Calculated properties

| formula | space group | theory | remark | magnetic moment [μB/formula unit] |
|---|---|---|---|---|
| tetragonal Be1 Ca2 N2 | I4/mmm | r²SCAN | - | 0.00 |
| orthorhombic Au2 Ba1 S4 Si1 | I222 | r²SCAN+rVV10 | - | 0.00 |
| Fe4Co8Ga3Si | R-3m | GGA-PBE | - | 20.90 |
| orthorhombic Fe4 Si2 Tm1 | Pnnm | r²SCAN | 4f moments left out; the magnetic order is undecided | 9.02 |
| orthorhombic B4 Re1 Sc1 | Cmmm | r²SCAN | - | 0.00 |
| orthorhombic In2 Ti5 W3 | Pmmm | r²SCAN | - | 0.00 |
| rhombohedral tellurium hexafluoride (TeF6) | R-3 | r²SCAN+rVV10 | - | 0.00 |
| rhombohedral Au1 Cr1 S2 | R-3m | GGA-PBE | - | 0.00 |
| tetragonal Ca1 Ge1 Sc1 | P4/nmm | r²SCAN+rVV10 | - | 1.00 |
| Yb2CdPb | P4/mmm | BEEF-vdW | - | 0.00 |
| trigonal lithium hexafluorosilicate (Li2SiF6) | P31c | HSE | - | 0.00 |
| Heusler Ni2HfAl | - | PBE+D3 | - | 0.00 |
| tetragonal Fe4 Ga3 Mn1 | I4/mmm | r²SCAN | - | 0.00 |
| orthorhombic Bi3 Rh1 | Pnma | r²SCAN | - | 0.00 |
| orthorhombic B1 Co2 Fe1 | Pnma | r²SCAN | - | 5.55 |
| hexagonal Dy2 N1 Tl1 | P63/mmc | r²SCAN | 4f moments left out | 0.00 |
| monoclinic Br6 Mg1 V2 | C2/m | rVV10 | not the ground state | 6.00 |
| CdZn3O4 | P3m1 | r²SCANh | - | 0.00 |
| ZnAl2Se4 | I-4 | HSE | - | 0.00 |
| YScFe4 | F-43m | PW91 | - | 5.85 |
| monoclinic Li2 Sn1 Te3 | Cc | r²SCAN | - | 0.00 |
| tetragonal Ru1 Ta2 | P42/mnm | GGA-PBEsol | - | 0.00 |
| trigonal Cl9 Cs3 Mn2 Pb1 | P-3m1 | r²SCAN+U+rVV10 | - | 0.00 |
| tetragonal Ba3 La1 Sr12 | P4/mmm | r²SCAN | - | 0.00 |